| compound | symmetry | case | theory | remark | result |
|---|---|---|---|---|---|
| (11-20) Ni2 Te1 Y2 surface | P-6m2, hexagonal | 6.0 Å slab | HSE03 | - | electronic density of states near the Fermi level (within about 0.2 eV) 0.428 states/eV per atom |
| Hf1 Li1 Rb1 S3 | Cmcm, orthorhombic | Mg-on-Li substitution | DD-RSH-CAM | further charges may be stable | (1+/0) CTL above the VBM 3.11 eV; donor ionization energy (1+/0) 0.02 eV |
| Mg2 Na14 Te9 | P-3, trigonal | Al-on-Mg substitution | r²SCAN+rVV10 with HSE06 band edges | further charges may be stable | number of unpaired electrons in the +1 charge state 0.00; number of unpaired electrons in the 0 charge state 1 |
| As3 P1 Se2 Y6 | C2/m, monoclinic | - | r2SCAN | - | average volume of yttrium atoms by Bader partitioning 15.6 Å^3; average volume of arsenic atoms by Bader partitioning 33.1 Å^3; average volume of phosphorus atoms by Bader partitioning 32.1 Å^3; average volume of selenium atoms by Bader partitioning 32.2 Å^3 |